Formula & Space group & Functional & Modulus of rigidity (G) [GPa] & Elastic modulus [GPa] & Poisson's ratio ν & Density [g/cm^3] & Bulk modulus under hydrostatic loading [GPa] & Universal elastic anisotropy (A_U) \\
\hline
IrRh3Y4 & No. 123 & r2SCAN & 37.6 & 102 & 0.36 & 8.92 & 122 & 0.09 \\